First-principles data

According to r2SCAN with HSE06 band edges, silicon at the aluminum position (Si(Al)) in ordered AlAs0.5P0.5 (P-4m2) (defect formation energy minimized over growth conditions) has a defect formation energy at mid-gap of 0.06 eV.
At the r2SCAN with HSE06 band edges level, a scandium-site vacancy (V(Sc)) in Cu2ScGaO4 (P-3m1) (defect formation energy minimized over growth conditions) (remark: further charges may be stable) shows a defect formation energy at mid-gap of 2.73 eV.
According to r2SCAN+rVV10 with HSE06 band edges, a chlorine-site vacancy (V(Cl)) in InSb2S4Cl (C2/m) (defect formation energy minimized over growth conditions) (remark: further charges may be stable) has a defect formation energy at mid-gap of 0.89 eV.
According to r2SCAN with HSE06 band edges, a dysprosium atom occupying a ruthenium lattice site in Ru<sub>3</sub>Al<sub>2</sub>Si<sub>3</sub> (P-1) (2i site, fractional coordinates 0.04, 0.29, 0.42, growth regime where this defect forms most readily) has a defect formation energy at mid-gap of 4.29 eV.